Crystal  Symmetry  System  Method  Result
RhSc₄  P2₁/c  no spin  PBE  crystallographic density Dx 4.21 g/cm³; cohesive energy per atom 4.85 eV atom⁻¹; DOS(EF) 1.39 per eV per atom
MgLi₂Ge  F4̄3m  -  r²SCAN  crystallographic density Dx 2.80 g/cm³; E_compound − E_competing phases 10 meV per atom; cohesive energy per atom 2.56 eV atom⁻¹
beta-Ge₃N₄  -  -  r²SCAN  conduction-band effective mass 0.27 mₑ
PbAgF₈  P2₁/c  -  PBE  crystallographic density Dx 4.31 g/cm³; E_compound − E_competing phases 21 meV per atom; cohesive energy per atom 2.78 eV atom⁻¹; DOS(EF) 0.53 per eV per atom
B2 AlCo  -  -  PBEsol  cell volume per atom 11.2 A^3/atom
Mg2Zn3O5  Immm  at 4 GPa  MACE-MPA-0 (machine-learned potential)  cell volume per atom 10.7 A^3/atom
CuAlSi2As4  I-42m  -  r²SCAN  crystallographic density Dx 4.40 g/cm³; E_compound − E_competing phases 33 meV per atom; cohesive energy per atom 3.75 eV atom⁻¹
YPtSi  P-6m2  -  r²SCAN  cell volume per atom 19.9 A^3/atom